Q: What does r2SCAN+U give for MnCrO4 (P2/c)?
A: The unit-cell volume is 111.2 Å³ and the number of formula units Z is 2.

Q: What does r2SCAN give for V2NbC (P6_3/mmc, No. 194)?
A: The unit-cell volume is 102.2 Å³ and the number of atoms in the cell is 8.

Q: What does SevenNet-0 (machine-learned potential) give for Zr3Ca2O8 (C2/m, No. 12)?
A: The unit-cell volume (26 atoms) is 383.4 Å³.

Q: What does PBEsol give for PdNi2Co2 (R-3m, No. 166)?
A: The unit-cell volume (hexagonal axes) is 171.5 Å³, the number of formula units Z is 3 and the volume per atom is 11.43 Å³.